Mg2RuH6 (magnesium ruthenium hydride) (space group #225) by WC (remark: doubtful) -> hole mass (harmonic mean over directions) 7.998 m_e